| Compound | Symmetry | Case | Method | Ir isomer shift relative to Ir metal [mm/s] |
|---|---|---|---|---|
| Er$_{5}$Ir$_{4}$Si$_{10}$ | P4/mbm | 193Ir Mössbauer parameters | r²SCAN | 0.56 |
| ScIr$_{3}$Si$_{7}$ | R-3c | 193Ir Mössbauer parameters | r²SCAN | 0.54 |
| Ba$_{5}$IrBr$_{5}$ | C2/m | 193Ir Mössbauer parameters | r2SCAN+rVV10 | 2.86 |